Simulation summary

- Cu2Co3Ni3 (R-3m): EAM (force field) unit cell volume (hexagonal axes) 274.3 Å³, number of formula units Z 3
- MgHg2S3 (Cm): DFT-LDA volume of the conventional unit cell 563.6 Å³, number of formula units Z 4, volume per atom 23.48 Å³
- Hf2TiC3 (P-3m1): r2SCAN meta-GGA volume of the unit cell (Z = 1) 70.50 Å³
- RhAsSe (P213): r²SCAN+rVV10 unit cell volume (12 atoms) 210.5 Å³